Calculated properties

[HSE06+SOC] GaAs0.5625P0.4375/Al0.1875Ga0.8125As0.625P0.375 on GaAs(001): ΔEc (Al₀.₁₈₇₅Ga₀.₈₁₂₅As₀.₆₂₅P₀.₃₇₅ relative to GaAs₀.₅₆₂₅P₀.₄₃₇₅) = 0.0559 eV, ΔEv (GaAs₀.₅₆₂₅P₀.₄₃₇₅ relative to Al₀.₁₈₇₅Ga₀.₈₁₂₅As₀.₆₂₅P₀.₃₇₅) = 0.0925 eV, calculated energy gap of GaAs₀.₅₆₂₅P₀.₄₃₇₅ = 1.67 eV, calculated energy gap of Al₀.₁₈₇₅Ga₀.₈₁₂₅As₀.₆₂₅P₀.₃₇₅ = 1.82 eV
[HSE06+SOC] Si0.5Ge0.5/Si0.1875Ge0.8125 on Si0.5Ge0.5(001): ΔEc (Si₀.₁₈₇₅Ge₀.₈₁₂₅ relative to Si₀.₅Ge₀.₅) = 0.173 eV, ΔEv (Si₀.₅Ge₀.₅ relative to Si₀.₁₈₇₅Ge₀.₈₁₂₅) = -0.328 eV, calculated energy gap of Si₀.₅Ge₀.₅ = 0.968 eV, calculated energy gap of Si₀.₁₈₇₅Ge₀.₈₁₂₅ = 0.812 eV